Computed values

At the r2SCAN's bands fitted to HSE06's (with spin-orbit coupling) level, Bi2I2Mg (space group R-3m) (temperature: 300, bands: hse06, carriers: holes, doping: 19) shows an electronic band gap used (HSE06 hybrid functional, spin-orbit effects included) of 0.45 eV.

According to r2SCAN's bands fitted to HSE06's (with spin-orbit coupling), spinel Sn3N4 (space group Fd-3m) has an electronic band gap used (HSE06 hybrid functional, spin-orbit effects included) of 1.78 eV.

At the r2SCAN's bands fitted to HSE06's (with spin-orbit coupling) level, Al2H18InLa3 (space group P-3) (temperature: 300, bands: hse06, carriers: holes, doping: 19) shows an electronic band gap used (HSE06 hybrid functional, spin-orbit effects included) of 3.11 eV.

According to r2SCAN's bands fitted to HSE06's (with spin-orbit coupling), GePdS3 (space group Pmma) (temperature: 300, bands: hse06, carriers: holes, doping: 19) has an electronic band gap used (HSE06 hybrid functional, spin-orbit effects included) of 2.46 eV.